CaCuVF6 in No. 163 by PBE+U (remark: another spin order may be lower) => magnetic moment 2.00 μB per formula unit
BaMg2Si2 in No. 139 by r2SCAN => magnetic moment per formula unit 0.00 μB
ScNbGe in No. 129 by r2SCAN (remark: the magnetic order is undecided) => total magnetic moment 0.62 μB/formula unit
Li3UO4 in No. 139 by r2SCAN+U => total magnetic moment per formula unit 0.00 μ_B
La2MnSi2 in No. 12 by r2SCAN => magnetic moment 0.00 μB/formula unit
NaMgCl3 in No. 148 by r2SCAN+rVV10 => magnetic moment 0.00 μB per formula unit
LiLu2AuO4 in No. 160 by HSE06 => total magnetic moment per formula unit 0.00 μ_B
half-Heusler ErNiSb in No. 216 by PBEsol (remark: other calculations of this phase find no net moment) => magnetic moment 2.83 μB per formula unit
TbNi4Ga in No. 216 by r2SCAN (remark: 4f moments left out) => net magnetic moment 0.00 μB per formula unit
Tl2CePuSe4 in No. 10 by r2SCAN+rVV10 => magnetic moment 6.0 μB/formula unit
Ni7Cu2 in No. 162 by PBEsol => total magnetic moment per formula unit 3.53 μ_B
K2Ba2O3 in No. 166 by r2SCAN+rVV10 => net magnetic moment 0.00 μB per formula unit